First-principles data

## Pd3Cu2As (Cmmm)
r²SCAN results
average net Bader charge per Pd atom: -0.20 e
average net Bader charge per Cu atom: 0.25 e
average net Bader charge per As atom: 0.11 e